MgSeS (Pmn21) by r2SCAN+rVV10 → volume of the conventional unit cell 126.1 Å³, number of atoms in the cell 6
tetragonal Ca₂Au₂Pb (P4/mbm) by r2SCAN → volume of the conventional unit cell (Z = 2) 249.0 Å³
rhombohedral vanadium diselenide (R3̄m) by rVV10 → volume of the conventional unit cell (hexagonal axes, 9 atoms) 190.4 Å³
cubic MgMnPdAu (F4̄3m) by r2SCAN → volume of the conventional unit cell (Z = 4) 257.9 Å³, volume per atom 16.12 Å³
tetragonal Sr₂Ca₂As₂S (I4/mmm) by r2SCAN → volume of the conventional unit cell 422.2 Å³, number of formula units Z 2
trigonal GeSn₆C (P3m1) by PET-OMAD-S (machine-learned potential) → volume of the conventional unit cell 224.0 Å³, number of atoms in the cell 8
rhombohedral Li₂Zn₂GaSb (R3m) by LDA → volume of the conventional unit cell (hexagonal axes) 315.9 Å³, number of atoms in the cell 18
monoclinic YbLu₃O₄Cl₄ (Pm) by rev-vdW-DF2 → volume of the conventional unit cell (Z = 1) 219.0 Å³
trigonal Ni₂Ga₂Se₅ (P3̄m1) by r2SCAN+rVV10 → volume of the conventional unit cell 183.0 Å³, number of formula units Z 1, volume per atom 20.33 Å³
Ti2NbNi3Cu3Al3 (Imm2) by vdW-DF-cx → volume of the conventional unit cell (Z = 2) 312.7 Å³
BiGeI (R-3m) by rev-vdW-DF2 → volume of the conventional unit cell (hexagonal axes, 18 atoms) 649.4 Å³
monoclinic Ag₂Be₂SnS₅ (C2) by r2SCAN+rVV10 → volume of the conventional unit cell 775.6 Å³, number of atoms in the cell 40